Simulation summary

compound & symmetry & case & theory & work function [eV] \\
\hline
LaAgIn5 & P4/mmm & (111)-oriented surface & GGA-PBEsol & 3.85 \\
FrHgSb & P63/mmc & (10-13)-oriented surface & r²SCAN+rVV10 & 3.34 \\
TiNb2B2 & P4/mbm & (101)-oriented surface, 11.5 Å thick film & r²SCAN & 3.64 \\
Sc2GeS & R-3m & (10-14)-oriented surface & r²SCAN & 4.01 \\
FePt2 & I4/mmm & (101) surface & r²SCAN & 4.56 \\
Mg2Rh3Te & P-3m1 & (10-10)-oriented surface, top layer MgRh, then RhTe & r²SCAN & 3.82 \\
Mn4As3 & C2/m & (100)-oriented surface, top layer Mn, then As & r²SCAN & 3.98 \\
Sc2HfIr3 & P4/mmm & (110)-oriented surface, 8.8 Å thick film & r²SCAN & 4.25 \\
YPt2Al & P63/mmc & (10-10) surface, 11.2 Å film & GAM & 3.61 \\
Co2Ga2Ge & P-3m1 & (10-10)-oriented surface, top layer CoGa, then CoGa & r²SCAN & 4.54 \\
Sc2Hf3Si3C & P63/mcm & (11-22)-oriented surface & r²SCAN & 3.56 \\
TiAuGa2 & P4/mmm & (101)-oriented surface & r²SCAN & 4.36 \\